Calculated properties

At the r2SCAN level, cubic RhSr2 (space group Fm-3m, no. 225) (remark: metallic, and in good metals electrons carry most of the heat) shows a bulk over shear modulus of 2.77, a longitudinal sound speed of 3.23 km/s, a transverse sound speed of 1.59 km/s, a mean sound speed of 1.79 km/s, a Debye temperature of 167 K and a minimum lattice thermal conductivity of 0.35 W/(m K).
According to r²SCAN+rVV10, monoclinic Sn2Ag2Te3 (space group P21/c, no. 14) has a field gradient Vzz (Ag) of -4.50 ×10²¹ V/m², a field gradient's asymmetry (Ag) of 0.43, a field gradient Vzz (Sn) of -6.85 ×10²¹ V/m² and a field gradient's asymmetry (Sn) of 0.97.